Calculations on Au2CSe in P-1 with r²SCAN+rVV10 yield an E_f of 0.01 eV atom⁻¹. With hybrid DFT (HSE06), we obtain for Nb3Al2C in P4_132 an E_f of -0.62 eV atom⁻¹. With DFT (r2SCAN), we obtain for Ta2Se3 in P21/m an E_f of -0.85 eV atom⁻¹. With DFT (r2SCAN), we obtain for Y3Ag5Zn6 in Immm an E_f of -0.28 eV atom⁻¹.